Calculated properties

Crystal & Space group & Case & Method & Result \\
\hline
Nb$_3$B$_4$ & Immm & under +4.5% shear between [010] and [001] & PET-OMat-S (machine-learned potential) & lowest q = 0 optical phonon frequency ν$_{opt}$ (minus sign if imaginary) 189.4 cm^-1 \\
AgCaSb & F$\bar{4}$3m & - & PET-OMAD-S (machine-learned potential) & lowest q = 0 optical phonon frequency ν$_{opt}$ (minus sign if imaginary) 121.0 cm^-1 \\
TiSTe & C2/m & - & rVV10 & lowest q = 0 optical phonon frequency ν$_{opt}$ (minus sign if imaginary) 81.57 cm^-1 \\
Al$_3$B$_2$P$_3$As$_2$ & R3m & (0001) biaxial strain, ε = -0.75% & r²SCAN & lowest q = 0 optical phonon frequency ν$_{opt}$ (minus sign if imaginary) 69.31 cm^-1 \\
RbPCl3F & P1 & - & r²SCAN & lowest q = 0 optical phonon frequency ν$_{opt}$ (minus sign if imaginary) 37.90 cm^-1; average ε$_∞$ 2.616; directionally averaged long-wavelength refractive index 1.617 \\
PbIr$_2$Sc & Fm$\bar{3}$m & - & r²SCAN & lowest q = 0 optical phonon frequency ν$_{opt}$ (minus sign if imaginary) 99.18 cm^-1 \\
MgCdSe2 & P-4m2 & +1.5% biaxial strain in the (100) plane, other dimensions held & PBEsol & lowest q = 0 optical phonon frequency ν$_{opt}$ (minus sign if imaginary) 41.47 cm^-1 \\
Ni$_2$ZrSi$_2$ & I4/mmm & with the lattice vectors of TaNi$_2$Si$_2$ & HSE06 & lowest q = 0 optical phonon frequency ν$_{opt}$ (minus sign if imaginary) 179.5 cm^-1 \\